First-principles data

Task: estimate the r²SCAN result for Fe$_5$Ni (Cmmm, no. 65).
Answer: energy above the convex hull 8 meV per atom, cohesive energy per atom 4.71 eV atom⁻¹, density of states at the Fermi level 0.52 per eV per atom, unrenormalized Sommerfeld coefficient γ$_0$ 7.38 mJ/(mol K²) and D$_{calc}$ 8.05 g/cm^3

Q: What does r²SCAN give for Y$_2$Rh$_2$Al (Immm, no. 71)?
A: The energy above the convex hull is 0.0 meV per atom, the cohesive energy per atom is 5.49 eV atom⁻¹, the density of states at the Fermi level is 0.50 per eV per atom, the unrenormalized Sommerfeld coefficient γ$_0$ is 5.90 mJ/(mol K²) and the D$_{calc}$ is 6.79 g/cm^3.

Task: estimate the r2SCAN+U result for AlVSbO6 (P42nm).
Answer: S$_{vib}$ at 50 K 2.7 J/(mol K), S$_{vib}$ at 100 K 18.0 J/(mol K), S$_{vib}$ at 200 K 69.3 J/(mol K), S$_{vib}$ at 298 K 122.4 J/(mol K), S$_{vib}$ at 600 K 249.3 J/(mol K) and S$_{vib}$ at 1000 K 356.4 J/(mol K)

Task: estimate the PBEsol result for Sn3P4 (P-43m).
Answer: lowest optical phonon frequency at Γ (imaginary shown as negative) 69.79 cm-1, direction-averaged CLTE at 300 K 4.723 ×10⁻⁶ K⁻¹, Grüneisen parameter at 300 K 0.395, heat capacity at constant pressure (300 K) 159.46 J/(mol K) and S_298.15 225.75 J/(mol K)

Q: What does r²SCAN give for Ba$_4$Ir$_3$TaO$_{12}$ (R$\bar{3}$m, no. 166)?
A: The S$_{vib}$ at 50 K is 46 J/(mol K), the S$_{vib}$ at 100 K is 146 J/(mol K), the S$_{vib}$ at 200 K is 332 J/(mol K), the S$_{vib}$ at 298 K is 478 J/(mol K), the S$_{vib}$ at 600 K is 786 J/(mol K) and the S$_{vib}$ at 1000 K is 1030 J/(mol K).

Q: What does r²SCAN give for CaAuAs (P6$_3$/mmc, no. 194)?
A: The S$_{vib}$ at 50 K is 22.5 J/(mol K), the S$_{vib}$ at 100 K is 54.6 J/(mol K), the S$_{vib}$ at 200 K is 99.0 J/(mol K), the S$_{vib}$ at 298 K is 127.5 J/(mol K), the S$_{vib}$ at 600 K is 178.8 J/(mol K) and the S$_{vib}$ at 1000 K is 216.9 J/(mol K).

Q: What does r2SCAN+rVV10 give for PaOIBr (R3m, no. 160)?
A: The energy above the convex hull is 2 meV per atom, the cohesive energy per atom is 5.55 eV atom⁻¹, the density of states at the Fermi level is 0.03 per eV per atom, the unrenormalized Sommerfeld coefficient γ$_0$ is 0.32 mJ/(mol K²), the D$_{calc}$ is 7.42 g/cm^3 and the formation energy with SOC is -2.388 eV atom⁻¹.

Task: estimate the r²SCAN result for HfFeIr (Imma, no. 74).
Answer: energy above the convex hull 51 meV per atom, cohesive energy per atom 6.70 eV atom⁻¹, density of states at the Fermi level 0.60 per eV per atom, unrenormalized Sommerfeld coefficient γ$_0$ 4.26 mJ/(mol K²), D$_{calc}$ 15.11 g/cm^3 and formation energy with SOC -0.666 eV atom⁻¹

Task: estimate the r2SCAN+rVV10 result for cerium ditelluride (CeTe2) (Immm, no. 71).
Answer: energy above the convex hull 40 meV per atom, cohesive energy per atom 4.59 eV atom⁻¹, density of states at the Fermi level 0.98 per eV per atom, unrenormalized Sommerfeld coefficient γ$_0$ 6.96 mJ/(mol K²), D$_{calc}$ 6.77 g/cm^3 and formation energy with SOC -1.474 eV atom⁻¹

Task: estimate the r2SCAN+U result for cobalt sulfate (CoSO4) (Pnma, no. 62).
Answer: isochoric molar heat capacity at 50 K 15.0 J/(mol K), isochoric molar heat capacity at 100 K 42.6 J/(mol K), isochoric molar heat capacity at 200 K 76.2 J/(mol K), isochoric molar heat capacity at 298 K 97.2 J/(mol K), isochoric molar heat capacity at 600 K 128.4 J/(mol K) and isochoric molar heat capacity at 1000 K 141.0 J/(mol K)
When CoSO4 (phase not stated) is measured, the heat capacity is 103 J/(mol K) (298 K).

Task: estimate the PBEsol+DMFT result for TiAg$_2$Ga (P6$_3$/mmc, no. 194).
Answer: electronic specific-heat coefficient γ 9.196 mJ/(mol K²)

Q: What does PBEsol+DMFT give for Hf$_3$Zr$_6$Ti$_3$Fe$_2$Se$_4$ (P31m, no. 157) (pressure: 1.5 GPa)?
A: The electronic specific-heat coefficient γ is 39.82 mJ/(mol K²).

Q: What does PBEsol+DMFT give for HfFe$_4$Au (F$\bar{4}$3m, no. 216)?
A: The electronic specific-heat coefficient γ is 191.64 mJ/(mol K²).

Task: estimate the PBEsol+DMFT result for a CrFe$_2$Al(110) slab (P4/mmm, no. 123) (film thickness 7.8 Å).
Answer: electronic specific-heat coefficient γ 14.396 mJ/(mol K²)

Q: What does r²SCAN give for SrAu$_2$ (Imma, no. 74)?
A: The isochoric molar heat capacity at 50 K is 48.0 J/(mol K), the isochoric molar heat capacity at 100 K is 65.7 J/(mol K), the isochoric molar heat capacity at 200 K is 72.3 J/(mol K), the isochoric molar heat capacity at 298 K is 73.8 J/(mol K), the isochoric molar heat capacity at 600 K is 74.7 J/(mol K) and the isochoric molar heat capacity at 1000 K is 74.7 J/(mol K).

Task: estimate the PBEsol+DMFT result for Ti$_3$MoRu$_3$Co (P4mm, no. 99).
Answer: electronic specific-heat coefficient γ 34.360 mJ/(mol K²)

Q: What does r²SCAN give for KBaPb$_4$ (F$\bar{4}$3m, no. 216)?
A: The energy above the convex hull is 27 meV per atom, the cohesive energy per atom is 2.80 eV atom⁻¹, the density of states at the Fermi level is 0.58 per eV per atom, the unrenormalized Sommerfeld coefficient γ$_0$ is 8.16 mJ/(mol K²), the D$_{calc}$ is 7.86 g/cm^3 and the formation energy with SOC is -0.475 eV atom⁻¹.

Task: estimate the PBEsol+DMFT result for Ta$_2$CrMn$_2$Co (C2/m, no. 12).
Answer: electronic specific-heat coefficient γ 23.412 mJ/(mol K²)

Task: estimate the r²SCAN result for PaPdSi (P3m1, no. 156).
Answer: energy above the convex hull 0.0 meV per atom, cohesive energy per atom 5.79 eV atom⁻¹, density of states at the Fermi level 0.94 per eV per atom, unrenormalized Sommerfeld coefficient γ$_0$ 6.63 mJ/(mol K²), D$_{calc}$ 10.42 g/cm^3 and formation energy with SOC -0.774 eV atom⁻¹

Q: What does r²SCAN give for La$_2$PdPt (Amm2, no. 38)?
A: The energy above the convex hull is 0.0 meV per atom, the cohesive energy per atom is 5.48 eV atom⁻¹, the density of states at the Fermi level is 0.73 per eV per atom, the unrenormalized Sommerfeld coefficient γ$_0$ is 6.88 mJ/(mol K²), the D$_{calc}$ is 9.46 g/cm^3 and the formation energy with SOC is -1.048 eV atom⁻¹.

Task: estimate the r²SCAN result for LaRh$_2$Ir (R$\bar{3}$m, no. 166).
Answer: energy above the convex hull 50 meV per atom, cohesive energy per atom 6.01 eV atom⁻¹, density of states at the Fermi level 0.89 per eV per atom, unrenormalized Sommerfeld coefficient γ$_0$ 8.40 mJ/(mol K²), D$_{calc}$ 12.21 g/cm^3 and formation energy with SOC -0.535 eV atom⁻¹

Task: estimate the r²SCAN result for ScCoRh$_2$C (P4/mmm, no. 123).
Answer: energy above the convex hull 122 meV per atom, cohesive energy per atom 5.85 eV atom⁻¹, density of states at the Fermi level 0.28 per eV per atom, unrenormalized Sommerfeld coefficient γ$_0$ 3.25 mJ/(mol K²) and D$_{calc}$ 8.44 g/cm^3

Task: estimate the r²SCAN result for RaSrN4 (C2).
Answer: energy above the convex hull 33 meV per atom, cohesive energy per atom 4.30 eV atom⁻¹, density of states at the Fermi level 0.25 per eV per atom, unrenormalized Sommerfeld coefficient γ$_0$ 3.48 mJ/(mol K²), D$_{calc}$ 5.73 g/cm^3 and formation energy with SOC -0.562 eV atom⁻¹

Task: estimate the r²SCAN result for SmPdSb (P6$_3$/mmc, no. 194) (remark: 4f levels left out).
Answer: energy above the convex hull 73 meV per atom, density of states at the Fermi level 0.31 per eV per atom, unrenormalized Sommerfeld coefficient γ$_0$ 2.22 mJ/(mol K²), D$_{calc}$ 8.84 g/cm^3 and formation energy with SOC -1.173 eV atom⁻¹

Q: What does r²SCAN give for Ni12ZnGe3 (P4/mmm)?
A: The energy above the convex hull is 6 meV per atom, the cohesive energy per atom is 4.52 eV atom⁻¹, the density of states at the Fermi level is 0.57 per eV per atom, the unrenormalized Sommerfeld coefficient γ$_0$ is 21.6 mJ/(mol K²) and the D$_{calc}$ is 9.29 g/cm^3.

Q: What does r²SCAN give for Sc$_2$ZrS (R3m, no. 160)?
A: The energy above the convex hull is 82 meV per atom, the cohesive energy per atom is 5.16 eV atom⁻¹, the density of states at the Fermi level is 0.79 per eV per atom, the unrenormalized Sommerfeld coefficient γ$_0$ is 7.44 mJ/(mol K²) and the D$_{calc}$ is 4.16 g/cm^3.

Q: What does r²SCAN give for CdAs2O6 (P-31m)?
A: The lowest optical phonon frequency at Γ (imaginary shown as negative) is 137.1 cm-1, the direction-averaged CLTE at 300 K is 6.474 ×10⁻⁶ K⁻¹, the Grüneisen parameter at 300 K is 1.068, the heat capacity at constant pressure (300 K) is 156.24 J/(mol K) and the S_298.15 is 146.25 J/(mol K).

Q: What does r2SCAN, quasi-harmonic to first order, at constant pressure, with the electrons' part, if any give for Sr$_6$Y$_2$Al$_4$O$_{15}$ (C2, no. 5)?
A: The C$_P$ (r²SCAN, T = 300 K) is 535 J/(mol K).

Q: What does r2SCAN, harmonic, at constant volume give for Ba$_2$SrTeO$_6$ (R$\bar{3}$, no. 148)?
A: The r²SCAN-calculated harmonic lattice heat capacity C$_v$ at 298 K is 203 J/(mol K).

Q: What does r²SCAN give for V$_6$Cr$_5$Mn (Immm, no. 71)?
A: The energy above the convex hull is 17 meV per atom, the cohesive energy per atom is 4.08 eV atom⁻¹, the density of states at the Fermi level is 0.83 per eV per atom, the unrenormalized Sommerfeld coefficient γ$_0$ is 23.4 mJ/(mol K²) and the D$_{calc}$ is 6.76 g/cm^3.

Q: What does r²SCAN give for Ag$_{14}$AuGa (Amm2, no. 38)?
A: The energy above the convex hull is 16 meV per atom, the cohesive energy per atom is 2.92 eV atom⁻¹, the density of states at the Fermi level is 0.25 per eV per atom, the unrenormalized Sommerfeld coefficient γ$_0$ is 9.4 mJ/(mol K²), the D$_{calc}$ is 10.72 g/cm^3 and the formation energy with SOC is -0.013 eV atom⁻¹.

Q: What does r²SCAN give for Y$_4$RuGa (C2/c, no. 15)?
A: The energy above the convex hull is 53 meV per atom, the cohesive energy per atom is 4.68 eV atom⁻¹, the density of states at the Fermi level is 0.84 per eV per atom, the unrenormalized Sommerfeld coefficient γ$_0$ is 11.82 mJ/(mol K²) and the D$_{calc}$ is 5.50 g/cm^3.